When TiS5 [Cmcm] is calculated with r2SCAN+SOC (remark: The undoped crystal's own electrons and holes change the coefficient by 10 μV/K or more up to 10¹⁹ per cm³ at 300 K, up to 10¹⁹ at 600 K and up to 10²⁰ at 900 K, and the second set's often at heavier doping and lower temperature too. Those values, of which some even have their sign reversed, hang on the gap, and on giving electrons and holes the same relaxation time. r2SCAN usually makes a gap too narrow. HSE06 gives these bands a gap of 0.06 eV), the Seebeck coefficient S (undoped, DOS scattering, 300 K) is 5 uV/K, the Seebeck coefficient S (undoped, DOS scattering, 600 K) is 3 uV/K and the Seebeck coefficient S (undoped, DOS scattering, 900 K) is 12 uV/K.
We ran HSE06+D3(BJ) on the Sb$_{\mathrm{Sn}}$ defect (next to 6 Se) in TaSn$_{2}$SSe$_{5}$ [P3m1] (1 in 8) and found that its average DOS within approximately ±0.4 eV of the Fermi level is 0.237 states/eV per atom.
We ran DFT-r2SCAN on Fe$_{3}$GaSn$_{2}$ [P6/mmm] and found that its E$_{form}$ is 0.00 eV per atom.
We ran HSE12s on ZrSSe [P3m1] and found that its theoretical band gap E$_{g}$ is 1.34 eV. Measurements on ZrSSe (P-3m1) find a band gap of 1.46 eV (single crystal, n-type, approximate).
We ran rVV10 on a two-dimensional crystal of MgZnBi [C2/m] (3 layers) and found that its energy of cleavage is 0.53 J/m².
When LiCr(PO4)F [P-1] is calculated with r2SCAN+U, the depth of the other spin channel's band edge below the valence band maximum is 0.97 eV and the absolute difference between majority- and minority-spin CBM energies is 1.08 eV.
When the N$_{\mathrm{O}}$ defect in BaDy$_{2}$PdO$_{5}$ [P4/mbm] (site 8k at 0.36 0.86 0.26) is calculated with DD-RSH-CAM (remark: 4f levels left out), the ε(+/0) − E$_{v}$ is 1.49 eV, the donor ionization energy (+/0) is 3.64 eV, the acceptor ionization energy (0/-) is 2.31 eV and the E$_{c}$ − ε(0/-) is 2.82 eV.
We ran r2SCAN+U on Fe$_{3}$B$_{7}$O$_{14}$ [Cc] (remark: without LO-TO splitting) and found that its highest optical phonon frequency at Γ is 1404 cm-1.
We ran DFT-r2SCAN on Sr$_{2}$La$_{3}$PaN$_{6}$ [C2/m] and found that its single-crystal elastic constant C44 is 45.3 GPa, its single-crystal elastic constant C55 is 65.6 GPa, its single-crystal elastic constant C66 is 58.6 GPa, its single-crystal elastic constant C15 is 18.3 GPa, its single-crystal elastic constant C25 is -11.2 GPa and its single-crystal elastic constant C35 is 0.2 GPa.
When CaFeIn [P4mm] is calculated with DFT-r2SCAN, the E$_{form}$ is -0.21 eV per atom.
When C$_{12}$H$_{10}$BrNO [P$\bar{1}$] is calculated with r2SCAN+rVV10, the single-crystal elastic constant C44 is 6.5 GPa, the single-crystal elastic constant C55 is 6.8 GPa, the single-crystal elastic constant C66 is 2.7 GPa, the single-crystal elastic constant C14 is -0.5 GPa, the single-crystal elastic constant C15 is -1.1 GPa and the single-crystal elastic constant C16 is -0.5 GPa.
We ran DFT-r2SCAN on the (10-11) surface of Y2O2(CN2) [P63/mmc] (ending in O over N) and found that its theoretical surface band gap is 3.03 eV.
We ran DFT-r2SCAN on LaSc$_{4}$Au$_{5}$ [P4/mmm] (remark: metallic, and in good metals electrons carry most of the heat) and found that its Pugh's ductility index (B/G) is 2.83, its longitudinal speed of sound is 3.84 km s⁻¹, its transverse sound velocity is 1.88 km s⁻¹, its average elastic wave velocity v$_{m}$ is 2.11 km s⁻¹, its θ$_{Debye}$ is 230 K and its theoretical minimum κ$_{L}$ is 0.56 W/(m·K).
We ran r2SCAN+rVV10 with HSE06 band edges on eulytite-type Bi$_{4}$Ge$_{3}$O$_{12}$ (100) deposited on tetragonal K$_{2}$HgO$_{2}$ (001) and found that its VBO (film − the substrate) is -1.71 eV and its CBO (film − the substrate) is -0.419 eV.
We ran DFT-r2SCAN on La$_{2}$Ag$_{2}$In [P4/mbm] and found that its nearest-neighbour Ag–Ag distance is 2.82 Å, its d$_{NN}$(La–Ag) is 3.08 Å and its d$_{NN}$(Ag–In) is 3.23 Å.
When PdPtIn$_{2}$ [P4/mmm] is calculated with DFT-r2SCAN, the bulk modulus B is 146 GPa.